Calculations on TlBa₂Nb₃O₁₀ (space group P4/mmm) with r2SCAN meta-GGA yield an energy above the ground-state hull of 17 meV per atom, a cohesive energy per atom of 6.27 eV per atom, a ρ_calc of 6.23 g/cm^3 and a ΔH_f (incl. SOC) of -2.887 eV per atom.
With r2SCAN meta-GGA, we obtain for CrPd₅Cu₄ (space group P4/mmm) an enthalpy of formation of -0.1 eV per atom.
Calculations on TiCu2P2 (space group P-3m1) with r2SCAN meta-GGA yield a titanium electric field gradient (V_zz) of -0.87 ×10²¹ V/m², a Ti-site field-gradient asymmetry parameter of 0.00, a modulus of the titanium nuclear quadrupole coupling e²Qq/h of 5.21 MHz, a max. NQR freq. (Ti) of 1.12 MHz, a copper electric field gradient (V_zz) of 0.40 ×10²¹ V/m² and a Cu-site field-gradient asymmetry parameter of 0.00.
Calculations on MgGaAlTe₄ (space group I4̄) (600 K) with r²SCAN+rVV10 yield a cutoff frequency for 50% of the phonon heat transport in 100 nm grains of 37 cm-1 and a cutoff frequency for 90% of the phonon heat transport in 100 nm grains of 75 cm-1.